First-principles data

Ni3Mo2O8(TeO3) (C2/m) by r2SCAN+U -> lowest Γ-point optical vibrational wavenumber 78 cm^-1
InGe2SbTe5 (P3m1) by r2SCAN+rVV10 -> lowest Γ-point optical vibrational wavenumber -49 cm^-1, highest Γ-point phonon frequency without LO–TO splitting 174 cm^-1